First-principles data

r2SCAN run on VSn2 in contact with Ge(111) finished: interface energy = 0.60 J/m²
r2SCAN run on orthorhombic Rb4AlGa3Si2Ge2 (Imm2), +0.8% [001] uniaxial strain finished: lattice constant a = 4.221 Å, lattice constant b = 23.14 Å, lattice constant c = 7.378 Å, density = 3.592 g/cm³, mean distance to the nearest neighbour = 2.887 Å, shortest distance from Rb to its first shell of neighbours = 3.775 Å